Calculated properties

DFT-LDA predicts that orthorhombic Sc$_{4}$Se$_{3}$SCl$_{4}$ (Fmm2) ((001) in-plane biaxial strain of +1%) has a theoretical band gap of 1.37 eV. HSE06+D3 predicts that beta-KrF$_{2}$ has a theoretical band gap of 5.26 eV. GW (G0W0@HSE06) gives cubic Mg$_{2}$GeO$_{4}$ (Fd$\bar{3}$m) a theoretical band gap of 6.49 eV. In the lab, Mg2GeO4 (spinel, Fd-3m) shows an optical gap of 5.1 eV (film, spectroscopic ellipsometry). r2SCAN meta-GGA gives Ti2NbMo (Cmcm) a theoretical band gap of 0.00 eV.